r²SCAN run on monoclinic NaYZrS₄ (space group P2/m) finished: cell volume = 169.3 Å³, number of atoms in the cell = 7
SCAN+rVV10 run on GeO2 (space group Fm-3m) finished: cell volume (Z = 4) = 106.3 Å³, volume per atom = 8.859 Å³
PET-OMAD-S (machine-learned potential) run on monoclinic ZnGa₂SeTe₃ (space group C2) finished: cell volume = 785.9 Å³, number of atoms in the cell = 28
MACE-MPA-0 (machine-learned potential) run on tetragonal TiVSi (space group P4/nmm) finished: cell volume = 85.89 Å³, number of formula units Z = 2
r²SCAN run on chlorargyrite (AgCl) finished: cell volume (8 atoms) = 170.1 Å³
PET-MAD-S 1.6+D3(BJ) (machine-learned potential) run on monoclinic ordered Sb₂Se₁.₅Te₁.₅ (space group C2/m) finished: cell volume (20 atoms) = 599.9 Å³
RPBE run on Cu₁₂Sb₄S₁₃ tetrahedrite finished: cell volume (58 atoms) = 1172 Å³, volume per atom = 20.21 Å³
PBE run on monoclinic PdNiSi₂ (space group P2₁/m) finished: cell volume (Z = 2) = 109.7 Å³
r²SCAN run on cubic ZrPtSi (space group F-43m) finished: cell volume (12 atoms) = 227.8 Å³
r2SCAN+rVV10 run on orthorhombic Hf₄Nb₄TlSi₈Sb₄Te₄ (space group Cmmm) finished: cell volume (Z = 2) = 1063 Å³
r²SCAN run on Zr3TiCu2 (space group P4mm) finished: cell volume (6 atoms) = 109.5 Å³
PBEsol run on monoclinic Ca₅LaN₄ (space group C2/m) finished: cell volume (20 atoms) = 399.3 Å³
PET-OMAD-S (machine-learned potential) run on MgAl2O4 spinel (space group Fd-3m) finished: cell volume (Z = 8) = 533.7 Å³, volume per atom = 9.531 Å³
MACE-MPA-0 (machine-learned potential) run on tetragonal Nb₂CN (space group P4/nmm) finished: cell volume = 90.37 Å³, number of formula units Z = 2
PBEsol run on orthorhombic Cu₂GeSe₃ (space group Fdd2) finished: cell volume = 2043 Å³, number of formula units Z = 16
r²SCAN run on orthorhombic MoRhP (space group Pnma) finished: cell volume (Z = 4) = 162.6 Å³
r²SCAN run on hexagonal SrAu₃Al₂ (space group P6/mmm) finished: cell volume (6 atoms) = 122.2 Å³
r2SCAN+D4 run on hexagonal AgI (space group P6₃/mmc) finished: cell volume (Z = 6) = 418.2 Å³
r2SCANh run on orthorhombic Ba₄Sn₃O₁₀ (space group Cmce) finished: cell volume (68 atoms) = 1104 Å³
PBE+U run on orthorhombic Cu₂CrOF₄ (space group Cmcm) finished: cell volume (Z = 4) = 424.3 Å³
PBEsol run on NaAlS2 (space group P-3m1) finished: cell volume = 71.34 Å³, number of formula units Z = 1
PBEsol run on tetragonal CsTl₂OCl (space group P4/mbm) finished: cell volume = 287.5 Å³, number of formula units Z = 2
r²SCAN run on jalpaite Ag₃CuS₂ finished: cell volume (Z = 8) = 879.8 Å³
PET-OMat-S (machine-learned potential) run on rhombohedral BiLaO₃ (space group R3c) finished: cell volume (hexagonal axes, 30 atoms) = 525.4 Å³